film of trigonal platinum diselenide (0001) on hexagonal silver cobalt oxide (0001) by r2SCAN+rVV10 -> shortest distance across 2.41 Å, interface dipole 0.319 eV